Computed values

Ba3SrZn2W2O12 (R3m), F replacing O, Wyckoff site 9b, x = 0.17, y = 0.83, z = 0.58 / r2SCAN with HSE06 band edges (remark: further charges may be stable) / ZPL position for hole capture by a center of charge 0: 3.67 eV / E_rel (h⁺ capture at q = 0): 0.99 eV / average phonon energy for hole capture in charge state 0: 75 meV / lower-bound estimate of the Huang–Rhys parameter S for hole trapping in charge state 0: 13.2 / classical barrier ΔE_b for non-radiative hole capture in the 0 charge state: 1.81 eV / E_em (radiative h⁺ capture, initial charge 0): 2.68 eV
GaAl3N4 (Pmn2_1), C replacing N, Wyckoff position 2a (0, 0.17, 0.39) / r2SCAN with HSE06 band edges / zero-phonon line (ZPL) for electron capture at q = 0: 3.29 eV / lattice relaxation energy for electron capture by the 0 charge state: 0.73 eV / mean phonon energy of the q → q − 1 electron-capture transition with q = 0: 76 meV / lower bound on the Huang–Rhys factor S for electron capture in charge state 0: 9.6 / vertical emission energy for radiative electron capture by the 0 state: 2.56 eV
Al2MoO6 (P4_2/mnm), Si replacing Al / r2SCAN with HSE06 band edges (remark: further charges may be stable) / ZPL position for hole capture by a center of charge 0: 1.51 eV / E_rel (h⁺ capture at q = 0): 0.76 eV / average phonon energy for hole capture in charge state 0: 81 meV / lower-bound estimate of the Huang–Rhys parameter S for hole trapping in charge state 0: 9.3 / classical barrier ΔE_b for non-radiative hole capture in the 0 charge state: 0.19 eV / E_em (radiative h⁺ capture, initial charge 0): 0.75 eV
BaWO4-II, Ba self-interstitial / r2SCAN with HSE06 band edges (remark: further charges may be stable) / ZPL position for hole capture by a center of charge +1: 3.85 eV / E_rel (h⁺ capture at q = +1): 0.92 eV / average phonon energy for hole capture in charge state +1: 78 meV / lower-bound estimate of the Huang–Rhys parameter S for hole trapping in charge state +1: 11.8 / classical barrier ΔE_b for non-radiative hole capture in the +1 charge state: 2.34 eV / E_em (radiative h⁺ capture, initial charge +1): 2.93 eV
NaGaO2 (Pna2_1), N replacing O, Wyckoff position 4a (0.11, 0.16, 0.44) / r2SCAN with HSE06 band edges / ZPL position for hole capture by a center of charge -1: 3.10 eV / E_rel (h⁺ capture at q = -1): 0.92 eV / average phonon energy for hole capture in charge state -1: 54 meV / lower-bound estimate of the Huang–Rhys parameter S for hole trapping in charge state -1: 16.9 / classical barrier ΔE_b for non-radiative hole capture in the -1 charge state: 1.29 eV / E_em (radiative h⁺ capture, initial charge -1): 2.18 eV
wurtzite BN, P replacing N / r2SCAN with HSE06 band edges / zero-phonon line (ZPL) for electron capture at q = +1: 5.89 eV / lattice relaxation energy for electron capture by the +1 charge state: 0.36 eV / mean phonon energy of the q → q − 1 electron-capture transition with q = +1: 135 meV / lower bound on the Huang–Rhys factor S for electron capture in charge state +1: 2.7 / classical electron capture barrier ΔE_b (initial charge +1): 21.33 eV / vertical emission energy for radiative electron capture by the +1 state: 5.53 eV
Ho2Si4CN6 (P2_1/c), Ho vacancy, Wyckoff position 4e at (0.17, 0.07, 0.91) / r2SCAN with HSE06 band edges / zero-phonon line (ZPL) for electron capture at q = -2: 2.61 eV / lattice relaxation energy for electron capture by the -2 charge state: 0.69 eV / mean phonon energy of the q → q − 1 electron-capture transition with q = -2: 77 meV / lower bound on the Huang–Rhys factor S for electron capture in charge state -2: 9.0 / classical electron capture barrier ΔE_b (initial charge -2): 1.34 eV / vertical emission energy for radiative electron capture by the -2 state: 1.92 eV
grossular (Ca3Al2Si3O12), Pr replacing Ca / r2SCAN with HSE06 band edges / ZPL position for hole capture by a center of charge 0: 5.80 eV / E_rel (h⁺ capture at q = 0): 0.89 eV / average phonon energy for hole capture in charge state 0: 75 meV / lower-bound estimate of the Huang–Rhys parameter S for hole trapping in charge state 0: 11.8 / classical barrier ΔE_b for non-radiative hole capture in the 0 charge state: 6.82 eV / E_em (radiative h⁺ capture, initial charge 0): 4.92 eV
β-Si3N4 (P63/m), interstitial Pd / HSE06 / zero-phonon line (ZPL) for electron capture at q = +1: 3.75 eV / mean phonon energy of the q → q − 1 electron-capture transition with q = +1: 78 meV / classical electron capture barrier ΔE_b (initial charge +1): 2.45 eV / vertical emission energy for radiative electron capture by the +1 state: 2.89 eV / photoluminescence linewidth at 300 K for recombination of a conduction-band electron with the defect in charge state +1: 0.64 eV
tetragonal MgF2, Cl replacing F / r2SCAN with HSE06 band edges / zero-phonon line (ZPL) for electron capture at q = +1: 7.85 eV
Bi2Si3O9 (P6_3/m), F replacing O, Wyckoff 12i, at 0.08 0.66 0.61 in direct coordinates / r2SCAN with HSE06 band edges (remark: further charges may be stable) / ZPL position for hole capture by a center of charge -1: 3.98 eV / E_rel (h⁺ capture at q = -1): 2.18 eV / E_em (radiative h⁺ capture, initial charge -1): 1.79 eV / PL FWHM (300 K, hole capture, initial charge -1): 0.87 eV
CoSbS3 (Pnma), Co on Sb's site / r2SCAN with HSE06 band edges / zero-phonon line (ZPL) for electron capture at q = 0: 0.55 eV / lattice relaxation energy for electron capture by the 0 charge state: 0.32 eV / mean phonon energy of the q → q − 1 electron-capture transition with q = 0: 19 meV / classical electron capture barrier ΔE_b (initial charge 0): 0.04 eV
ErMoO4F (P2_1/c), Mo-on-Er antisite defect / r2SCAN with HSE06 band edges (remark: further charges may be stable) / zero-phonon line (ZPL) for electron capture at q = +2: 2.75 eV / lattice relaxation energy for electron capture by the +2 charge state: 0.90 eV / mean phonon energy of the q → q − 1 electron-capture transition with q = +2: 66 meV / lower bound on the Huang–Rhys factor S for electron capture in charge state +2: 13.6 / classical electron capture barrier ΔE_b (initial charge +2): 0.96 eV / vertical emission energy for radiative electron capture by the +2 state: 1.85 eV
polar orthorhombic HfO2 (Pca2_1), Ni in an interstitial position / HSE06 / zero-phonon line (ZPL) for electron capture at q = +2: 3.28 eV / lattice relaxation energy for electron capture by the +2 charge state: 1.66 eV / vertical emission energy for radiative electron capture by the +2 state: 1.62 eV / photoluminescence linewidth at 300 K for recombination of a conduction-band electron with the defect in charge state +2: 0.79 eV
BaLa2O4 (Fd-3m), Ba vacancy / r2SCAN with HSE06 band edges / zero-phonon line (ZPL) for electron capture at q = -1: 3.47 eV / lattice relaxation energy for electron capture by the -1 charge state: 1.20 eV / mean phonon energy of the q → q − 1 electron-capture transition with q = -1: 41 meV / lower bound on the Huang–Rhys factor S for electron capture in charge state -1: 29.0 / classical electron capture barrier ΔE_b (initial charge -1): 1.08 eV / vertical emission energy for radiative electron capture by the -1 state: 2.28 eV
4H-SiC, O replacing C, Wyck. 2b, frac. coords. 1/3 2/3 0.44 / DD-RSH-CAM (remark: further charges may be stable) / ZPL position for hole capture by a center of charge +1: 2.18 eV / E_rel (h⁺ capture at q = +1): 0.50 eV / average phonon energy for hole capture in charge state +1: 72 meV / lower-bound estimate of the Huang–Rhys parameter S for hole trapping in charge state +1: 6.9 / classical barrier ΔE_b for non-radiative hole capture in the +1 charge state: 1.43 eV / E_em (radiative h⁺ capture, initial charge +1): 1.68 eV
Mg3WO6 (R-3), Mg self-interstitial / r2SCAN with HSE06 band edges (remark: further charges may be stable) / ZPL position for hole capture by a center of charge +1: 3.28 eV / E_rel (h⁺ capture at q = +1): 1.01 eV / average phonon energy for hole capture in charge state +1: 82 meV / lower-bound estimate of the Huang–Rhys parameter S for hole trapping in charge state +1: 12.3 / classical barrier ΔE_b for non-radiative hole capture in the +1 charge state: 1.28 eV / E_em (radiative h⁺ capture, initial charge +1): 2.27 eV
Zn4TeSe3 (P-43m), Se vacancy / r2SCAN+rVV10 with HSE06 band edges / ZPL position for hole capture by a center of charge +1: 1.49 eV / E_rel (h⁺ capture at q = +1): 1.35 eV / average phonon energy for hole capture in charge state +1: 12 meV / lower-bound estimate of the Huang–Rhys parameter S for hole trapping in charge state +1: 113.3 / classical barrier ΔE_b for non-radiative hole capture in the +1 charge state: 0.00 eV
beta-Li3PO4, Cu replacing Li, Wyckoff position 2a (0, 0.16, 0) / r2SCAN with HSE06 band edges (remark: further charges may be stable) / zero-phonon line (ZPL) for electron capture at q = +1: 5.43 eV / lattice relaxation energy for electron capture by the +1 charge state: 1.04 eV / mean phonon energy of the q → q − 1 electron-capture transition with q = +1: 87 meV / lower bound on the Huang–Rhys factor S for electron capture in charge state +1: 12.0 / classical electron capture barrier ΔE_b (initial charge +1): 4.62 eV / vertical emission energy for radiative electron capture by the +1 state: 4.39 eV
Al2TeSe2 (I4_1md), Te self-interstitial / r2SCAN+rVV10 with HSE06 band edges / ZPL position for hole capture by a center of charge -1: 2.49 eV / E_rel (h⁺ capture at q = -1): 0.55 eV / E_em (radiative h⁺ capture, initial charge -1): 1.94 eV / PL FWHM (300 K, hole capture, initial charge -1): 0.41 eV
BaBiBS4 (C2/m), Cr replacing Bi / r2SCAN with HSE06 band edges / zero-phonon line (ZPL) for electron capture at q = +2: 1.41 eV / classical electron capture barrier ΔE_b (initial charge +2): 0.00 eV
CdZn4Se5 (R3m), Se vacancy, Wyckoff position 3a (0, 0, 0.64) / r2SCAN with HSE06 band edges / zero-phonon line (ZPL) for electron capture at q = +2: 1.26 eV / lattice relaxation energy for electron capture by the +2 charge state: 1.29 eV / mean phonon energy of the q → q − 1 electron-capture transition with q = +2: 8 meV / lower bound on the Huang–Rhys factor S for electron capture in charge state +2: 159.0 / classical electron capture barrier ΔE_b (initial charge +2): 0.00 eV
alpha-Bi2O2(SeO3) (Aem2), Bi vacancy, crystallographic site 4c, frac. coords. [0.38, 0.25, 0.47] / r2SCAN+rVV10 with HSE06 band edges (remark: further charges may be stable) / zero-phonon line (ZPL) for electron capture at q = 0: 2.78 eV / lattice relaxation energy for electron capture by the 0 charge state: 1.66 eV / mean phonon energy of the q → q − 1 electron-capture transition with q = 0: 60 meV / lower bound on the Huang–Rhys factor S for electron capture in charge state 0: 27.7 / classical electron capture barrier ΔE_b (initial charge 0): 0.19 eV / vertical emission energy for radiative electron capture by the 0 state: 1.12 eV
chalcopyrite CuBSe2 (I-42d), B on Se's site / r2SCAN with HSE06 band edges (remark: further charges may be stable) / ZPL position for hole capture by a center of charge -2: 1.68 eV / E_rel (h⁺ capture at q = -2): 0.65 eV / average phonon energy for hole capture in charge state -2: 15 meV / lower-bound estimate of the Huang–Rhys parameter S for hole trapping in charge state -2: 44.0 / classical barrier ΔE_b for non-radiative hole capture in the -2 charge state: 0.41 eV / E_em (radiative h⁺ capture, initial charge -2): 1.03 eV